Simulation summary

YTa₃O₉ in P2₁/m, No. 11
functional: r²SCAN
unit cell volume: 321.9 Å³
number of atoms in the cell: 26

RbScMnCl₆ in P312, No. 149
functional: r2SCAN+rVV10
unit cell volume: 262.8 Å³
number of formula units Z: 1

TiZrNTe₂ in R3m, No. 160
functional: PBE+D3(BJ)
unit cell volume (hexagonal axes, Z = 3): 289.6 Å³

V4TeSe in Imma
functional: rVV10
unit cell volume: 429.5 Å³
number of formula units Z: 4